Calculated properties

Compound & Symmetry & Case & Method & Result \\
\hline
YLuO$_{2}$H$_{2}$ & P$\bar{4}$m2 & in the LaYO$_{2}$H$_{2}$ lattice & DFT-r2SCAN & lowest ω$_{opt}$(Γ) (< 0 if imaginary) 61.83 cm⁻¹; orientationally averaged electronic relative permittivity ε$_{r}$,∞ 4.385; directionally averaged long-wavelength refractive index 2.094; n$_{e}$ − n$_{o}$ 0.012 \\
rock-salt titanium carbide & - & uniaxial strain ∥ [001]: +0.75% & MEAM (force field) & lowest ω$_{opt}$(Γ) (< 0 if imaginary) 680.4 cm⁻¹ \\
Hf2GaSb3 & P-4m2 & - & PET-OMAD-S (machine-learned potential) & lowest ω$_{opt}$(Γ) (< 0 if imaginary) 72.49 cm⁻¹ \\
AuPS$_{2}$ & Pm & +2% biaxial strain in (100), no Poisson relaxation & HSE06+D3 & lowest ω$_{opt}$(Γ) (< 0 if imaginary) 106.6 cm⁻¹ \\
silver thiophosphate (Ag$_{3}$PS$_{4}$) & Pmn2$_{1}$ & (001)-plane biaxial strain: +1.5% & DFT-r2SCAN & lowest ω$_{opt}$(Γ) (< 0 if imaginary) 26.96 cm⁻¹ \\
HgSnF$_{6}$ & R$\bar{3}$ & - & DFT-HSE06 & lowest ω$_{opt}$(Γ) (< 0 if imaginary) 67.91 cm⁻¹ \\
Ga$_{3}$Al$_{4}$As$_{7}$ & I$\bar{4}$m2 & - & DFT-PBEsol & lowest ω$_{opt}$(Γ) (< 0 if imaginary) 47.58 cm⁻¹ \\
KRhSe$_{2}$ & R3m & (0001)-plane biaxial strain: -1.5% & rev-vdW-DF2 & lowest ω$_{opt}$(Γ) (< 0 if imaginary) 103.4 cm⁻¹ \\
Zr$_{2}$TaC$_{2}$ & C2/c & - & DFT-PBEsol & lowest ω$_{opt}$(Γ) (< 0 if imaginary) 124.3 cm⁻¹; electron-phonon coupling parameter 0.317; electronic mean free path ℓ at room temperature 7.909 nm \\
Cd$_{2}$Sn$_{2}$P$_{3}$Sb & C2 & - & DFT-r2SCAN & lowest ω$_{opt}$(Γ) (< 0 if imaginary) 50.76 cm⁻¹ \\
CaIn2SnO6 & R3 & at 3 GPa & DFT-HSE06 & lowest ω$_{opt}$(Γ) (< 0 if imaginary) 138.4 cm⁻¹ \\
stannite Cu2CdSiTe4 & I-42m & -2% uniaxial strain along [100] & PET-MAD-S 1.6 (machine-learned potential) & lowest ω$_{opt}$(Γ) (< 0 if imaginary) 45.45 cm⁻¹ \\